Simulation summary

CuBe2GaSe4 in I-42m, (101) facet, terminated by a half-occupied layer of Cu over Se by DFT-r2SCAN → scalar surface stress ½ Tr f (positive if tensile) -0.1 N/m
Cr5Ge3 in I4/mcm, (110) facet, terminated by a half-occupied layer of Ge over Cr2Ge by DFT-r2SCAN → scalar surface stress ½ Tr f (positive if tensile) 2.0 N/m
BiZn2VO6 in P-1, (100) facet, terminated by O over O and O by DFT-r2SCAN → scalar surface stress ½ Tr f (positive if tensile) 0.2 N/m
TlScMo2O8 in P-3m1, (0001) surface, ending in half a plane of Tl over O by DFT-r2SCAN → scalar surface stress ½ Tr f (positive if tensile) -0.1 N/m
WMnB in Pnma, (210) facet, terminated by B over W by DFT-r2SCAN → scalar surface stress ½ Tr f (positive if tensile) 1.8 N/m
Ca5Ga2Sb6 in Pbam, (100) facet, terminated by Ca (out of CaGa) over Ga (out of CaGa) and Sb by r2SCAN+rVV10 → scalar surface stress ½ Tr f (positive if tensile) 0.1 N/m
SrMgAu in Pnma, (101) surface, ending in SrAu over Sr by DFT-r2SCAN → scalar surface stress ½ Tr f (positive if tensile) 0.8 N/m
BiInTe in Pnma, (100) facet, terminated by InTe over Bi by r2SCAN+rVV10 → scalar surface stress ½ Tr f (positive if tensile) 0.6 N/m
Rb2Zn3S4 in Ibam, (011) surface, ending in ZnS over Rb by DFT-r2SCAN → scalar surface stress ½ Tr f (positive if tensile) 0.2 N/m
La2NiO4 in I4/mmm, (103) facet, terminated by a half-occupied layer of O over O and La by r2SCAN+U → scalar surface stress ½ Tr f (positive if tensile) -0.5 N/m
TbIrSi in Pnma, (001) facet, terminated by Tb over Si by DFT-r2SCAN → scalar surface stress ½ Tr f (positive if tensile) 2.7 N/m
CuGe2As3 in Imm2, (010) facet, terminated by GeAs over CuAs by DFT-r2SCAN → scalar surface stress ½ Tr f (positive if tensile) 2.3 N/m
Au2InGa2 in P63/mmc, (10-10) facet, terminated by a half-occupied layer of In over AuGa by DFT-r2SCAN → scalar surface stress ½ Tr f (positive if tensile) -0.4 N/m
rock salt ScN, (110) facet, terminated by a half-occupied layer of ScN over ScN by DFT-r2SCAN → scalar surface stress ½ Tr f (positive if tensile) 0.6 N/m
Hf6FeGa2 in P-62m, (0001) facet, terminated by a half-occupied layer of Hf3Fe over Hf3Ga2 by DFT-r2SCAN → scalar surface stress ½ Tr f (positive if tensile) 1.5 N/m
MgRuSn4 in I4/mcm, (101) facet, terminated by a half-occupied layer of Mg over Sn by DFT-r2SCAN → scalar surface stress ½ Tr f (positive if tensile) 1.1 N/m
Bi2Ga4O9 in Pbam, (001) surface, ending in half a plane of Bi2O2 over 2 O by DFT-r2SCAN → scalar surface stress ½ Tr f (positive if tensile) 0.2 N/m
NiPtSi2 in P21/m, (11-1) facet, terminated by Ni over Si by DFT-r2SCAN → scalar surface stress ½ Tr f (positive if tensile) 1.2 N/m
ZrIn in P4/mmm, (101) facet, terminated by ZrIn over ZrIn by DFT-r2SCAN → scalar surface stress ½ Tr f (positive if tensile) 1.7 N/m
Y3C4 in P4/mnc, (100) facet, terminated by Y3C3 over 2 C, Y3C3, Y3C4, Y3C3, 2 C, Y3C3, Y3C3, 2 C, Y3C3, Y3C4, Y3C3, 2 C, Y3C3 and 2 Y by DFT-r2SCAN → scalar surface stress ½ Tr f (positive if tensile) 1.0 N/m
Mn3CrS6 in R-3, (11-26) facet, terminated by 2 S over S by DFT-r2SCAN → scalar surface stress ½ Tr f (positive if tensile) 1.4 N/m
rock salt NdBi, (110) facet, terminated by NdBi over NdBi by r2SCAN+rVV10 → scalar surface stress ½ Tr f (positive if tensile) 1.0 N/m
C49 TiSi2 in Cmcm, (001) surface, ending in half a plane of TiSi2 over TiSi2 by DFT-r2SCAN → scalar surface stress ½ Tr f (positive if tensile) 2.1 N/m
Ni2RhTe6 in P-31m, (10-12) facet, terminated by a half-occupied layer of Te over Ni, 2 Te and Rh by r2SCAN+rVV10 → scalar surface stress ½ Tr f (positive if tensile) -0.1 N/m
Y2Ni2Au in Cmmm, (001) facet, terminated by a half-occupied layer of Y over Ni2Au by DFT-r2SCAN → scalar surface stress ½ Tr f (positive if tensile) 1.5 N/m
BaZn13 in Fm-3c, (111) facet, terminated by a half-occupied layer of Ba over 3 Zn by DFT-r2SCAN → scalar surface stress ½ Tr f (positive if tensile) 0.7 N/m
MAX-phase V2GaC, (10-10) facet, terminated by a half-occupied layer of C over V2Ga by DFT-r2SCAN → scalar surface stress ½ Tr f (positive if tensile) 1.0 N/m
BaIn2As2 in P2/m, (10-1) facet, terminated by In over In and In by r2SCAN+rVV10 → scalar surface stress ½ Tr f (positive if tensile) 0.2 N/m
ζ′-Ag2Ga, (10-10) facet, terminated by Ag over Ga, Ag and Ag2Ga by DFT-r2SCAN → scalar surface stress ½ Tr f (positive if tensile) 1.8 N/m
Ni19Ge12 in C2, (100) facet, terminated by Ni6Ge3 over Ge by DFT-r2SCAN → scalar surface stress ½ Tr f (positive if tensile) 2.4 N/m
Pd8Al21 in I41/a, (101) surface, ending in Al over PdAl3 by DFT-r2SCAN → scalar surface stress ½ Tr f (positive if tensile) 2.1 N/m
Ag6SbF12 in R-3, (10-11) facet, terminated by F over AgF by DFT-r2SCAN → scalar surface stress ½ Tr f (positive if tensile) 0.0 N/m